Within mBEEF, a sheet of SiTe2 is found to have a valence band maximum below the vacuum level of 5.68 eV.

Within DFT (r2SCAN), the (131) surface plane of monoclinic Y6BSe3S2 (space group C2/m) (outermost layer Y, subsurface Y4BSe3S2) is found to have a γ_surf of 0.76 J/m2.

Within DFT (r2SCAN), rhombohedral CrZrTi2S6 (space group R3) is found to have a shear elastic modulus of 49.1 GPa, a Young's modulus (Y) of 125 GPa, a ν of 0.27, a mass density of 3.81 g/cm^3, a bulk modulus under hydrostatic loading of 88.9 GPa and a universal anisotropy factor A_U of 0.26.

Na2ZnSnSe4 (space group I-42m) (I-42m order with 33% unlike pairs) was studied in hybrid DFT (HSE06), where its ΔE relative to the I-42m ordered structure (100% unlike pairs) equals 62.53 meV atom⁻¹.

Within r2SCAN+rVV10, Pnma Ni2Si(001) on Pnma Ca2Si(001) (remark: this method failed a lab check: work of separation) is found to have a work per unit area to separate the interface into two free surfaces of 2.58 J/m2.

Within PBE0, a pair made of magnesium-site gallium and oxygen-site nitrogen in magnesia (MgO) is found to have an E_b (Ga_{Mg}^{+} + N_{O}^{+} → (Ga_{Mg}-N_{O})^{2+}, positive means attraction) of -0.37 eV, an E_b (Ga_{Mg}^{+} + N_{O}^{0} → (Ga_{Mg}-N_{O})^{+}, positive means attraction) of 0.32 eV, an E_b (Ga_{Mg}^{+} + N_{O}^{-} → (Ga_{Mg}-N_{O})^{0}, positive means attraction) of 1.19 eV and an E_b (Ga_{Mg}^{-} + N_{O}^{-} → (Ga_{Mg}-N_{O})^{2-}, positive means attraction) of -0.12 eV.

amorphous Sb35Ge20Sn15S30 was studied in r2SCAN with HSE06's shift (remark: a learned potential made the glass), where its n at 1550 nm equals 4.918.

Within DFT (r2SCAN), orthorhombic CaZn2 (space group Imma) is found to have a bare plasma frequency ω_pl of 4.58 eV, an RMS Fermi velocity of 5.97 ×10⁵ m/s, an interconnect figure of merit ρλ of 15.6 ×10⁻¹⁶ Ω m², a smallest principal plasma frequency of 4.09 eV, a maximum Drude plasma frequency of 5.04 eV and a ρλ along the most favorable axis of 14.2 ×10⁻¹⁶ Ω m².

Within r2SCAN+rVV10, triclinic C10H10N6 (space group P-1) is found to have an effective mass m_n* for electrons 19° away from [1−11] of 5.9 m_e, a m_n* at 13° to the bc-plane normal of 9.2 m_e and an effective mass m_n* for electrons 14° away from [011] of 9.6 m_e.

monoclinic CoIr6Pt (space group C2/m) was studied in DFT (r2SCAN), where its E_f equals 0.03 eV per atom.

Within DFT (r2SCAN), ScGa3H (space group Pm-3m) is found to have a total magnetic moment per atom of 0.00 μB per atom.

Within DFT (r2SCAN), hexagonal Ca3(BO3)P (space group P63/mmc) is found to have a splitting of the top two valence bands of 0.00 eV.

As measured, Mn (I-43m) has a Debye temperature of 410 K (calorimetric, low-temperature limit). As measured, Mn (complex cubic, I-43m) has a transverse speed of sound of 3332 m/s, or 3.332 km/s (polycrystal). As measured, Mn (α, I-43m) has a longitudinal speed of sound of 5560 m/s, or 5.56 km/s (293 K). Within DFT (r2SCAN), cubic manganese metal (Mn) (space group Im-3m) (remark: metallic, and in good metals electrons carry most of the heat) is found to have a ratio of bulk modulus to shear modulus of 1.46, a longitudinal wave velocity of 4.99 km s⁻¹, a transverse sound velocity of 2.98 km s⁻¹, a mean sound velocity v_m of 3.30 km s⁻¹, a characteristic Debye temperature Θ of 399 K and a minimum lattice contribution to the thermal conductivity of 1.0 W/m-K.

Within hybrid DFT (HSE06), RbK4I5 (space group I4/mmm) is found to have a calculated minimum vertical gap between the valence and conduction bands of 4.99 eV, a bandgap calculated with spin–orbit coupling (SOC) of 4.65 eV and a calculated smallest direct gap including spin–orbit coupling (SOC) of 4.65 eV.

Within DFT (r2SCAN), HfGeSi (space group Cmcm) is found to have a magnitude of e²qQ/h at the Ge site of 72.8 MHz, a maximum germanium nuclear quadrupole resonance (NQR) frequency of 12.0 MHz, a main component V_zz of the EFG tensor at Si of -4.54 ×10²¹ V/m² and a silicon electric field gradient (EFG) asymmetry parameter of 0.04.

Zr2Ir3Al (space group P63/mmc) was studied in DFT (r2SCAN) (remark: metallic, and in good metals electrons carry most of the heat), where its ratio of bulk modulus to shear modulus equals 2.67, its longitudinal wave velocity equals 5.00 km s⁻¹, its transverse sound velocity equals 2.50 km s⁻¹, its mean sound velocity v_m equals 2.81 km s⁻¹, its characteristic Debye temperature Θ equals 328 K and its minimum lattice contribution to the thermal conductivity equals 0.86 W/m-K.